Calculated properties

According to r²SCAN, Nb₄FeBi₂ (#140) has a mean Bader charge (Nb) of 0.62 e, a mean Bader charge (Fe) of -0.78 e and a mean Bader charge (Bi) of -0.85 e. At the r2SCAN+rVV10 level, C₆H₁₆Br₄Cu₂N₂ (#14) shows a vibrational free energy (50 K) of 213 meV/atom, a vibrational free energy (100 K) of 211 meV/atom, a vibrational free energy (200 K) of 201 meV/atom, a vibrational free energy (298 K) of 188 meV/atom, a vibrational free energy (600 K) of 126 meV/atom and a vibrational free energy (1000 K) of 7 meV/atom. According to r²SCAN, CaIr₄Ga₆ (#121) has an interband ε2 (0.5 eV) of 59, an interband ε2 (0.75 eV) of 55, an interband ε2 (1 eV) of 32, an interband ε2 (1.25 eV) of 25, an interband ε2 (1.5 eV) of 22 and an interband ε2 (2 eV) of 14. According to r²SCAN, the (101) facet of BaPdSi₃ (#107) (Si-terminated, with Pd beneath) has a work function of 4.87 eV. At the r2SCAN+rVV10 level, Rb₂LiNp₂Se₆ (#12) shows a volume of 32.0 Å³ per atom. At the r2SCAN+rVV10 level, churchite-(Y) (YPO₄·2H₂O) shows a nearest neighbours (H–O) of 0.98 Å, a nearest neighbours (P–O) of 1.54 Å and a nearest neighbours (Y–O) of 2.26 Å. At the r²SCAN level, AuGeSi (#38) shows a resistivity times mean free path along worst axis of 98.4 ×10⁻¹⁶ Ω m². At the r²SCAN level, the (100) facet of Mo₂C (#58) (terminated by 2 Mo, with C beneath) shows a work function of 4.51 eV. In experiments on Mo2C (phase not stated), the work function is 4.74 eV. According to r²SCAN, Ta₄Nb₄Au (#139) has a permittivity at 633 nm (ε1) of -6.8 and a permittivity at 633 nm (ε2) of 24. At the HSE level, Ca substituting for Y in Y2Rh3Ge (R-3m) (1 in 8) shows a density of states within about 0.4 eV of the Fermi level of 0.403 states/eV per atom. According to r²SCAN, ScZrPt₆ (#123) has a shear modulus of 103 GPa and a Young's modulus of 268 GPa. According to r2SCAN+rVV10, Sn₂Te₂Se (#12) has a formation energy of -0.28 eV per atom. According to r2SCAN + SOC, BaSrGa₄O₈ (#162) has a valence spin splitting of 0.00 meV, a valence spin splitting coefficient α of 0.00 eV Å, a conduction spin splitting of 0.00 meV and a conduction spin splitting coefficient α of 0.00 eV Å. According to r²SCAN, Li₄Pd₂TlGe (#115) has a nearest neighbours (Li–Pd) of 2.57 Å, a nearest neighbours (Pd–Ge) of 2.57 Å, a nearest neighbours (Li–Li) of 2.62 Å and a nearest neighbours (Li–Tl) of 2.78 Å. At the r²SCAN level, Hf₂C (#166) shows a density of 12.50 g/cm³, a mean distance to the nearest neighbour of 2.266 Å, a lattice constant a of 3.286 Å, a lattice constant c of 15.72 Å and a mean distance from the Hf site to its 3 nearest neighbours of 2.266 Å. According to r2SCAN+U, Ba₃Fe₂InO₈ (#164) has a magnetic moment of 0.00 μB per atom.